| Formula | Symmetry | Theory | Result |
|---|---|---|---|
| HgGeTeO6 | P312, No. 149 | r²SCAN | hole mass (in the ab plane) 1.5 m_e; hole mass (along c) 0.91 m_e |
| AgAlTeS | Cc | r2SCAN+rVV10 | hole mass (at 19° from the normal to the bc plane) 0.34 m_e; hole mass (along b) 1.2 m_e; hole mass (at 19° from c) 1.6 m_e |
| KCuZrS3 | Cmcm, No. 63 | r²SCAN | hole mass (along a) 0.31 m_e; hole mass (along c) 0.88 m_e; hole mass (along b) 21 m_e |
| Cs2NiCrSe4 | C2/c, No. 15 | r2SCAN+rVV10 | hole mass (at 17° from the normal to the bc plane) 2.9 m_e; hole mass (at 17° from c) 6.0 m_e; hole mass (along b) 14 m_e |
| K2CuVSe4 | Fddd, No. 70 | r2SCAN+rVV10 | hole mass (along a) 0.76 m_e; hole mass (along b) 2.0 m_e; hole mass (along c) 6.5 m_e |
| C12H10N2O4S | P-1 | r2SCAN+rVV10 | hole mass (along a) 1.7 m_e |
| Fr2YbCl4 | I4/mmm, No. 139 | r2SCAN+rVV10 | hole mass (in the ab plane) 36 m_e |
| Cs2AgVSe4 | Fddd, No. 70 | r2SCAN+rVV10 | hole mass (along a) 0.68 m_e; hole mass (along b) 2.0 m_e; hole mass (along c) 12 m_e |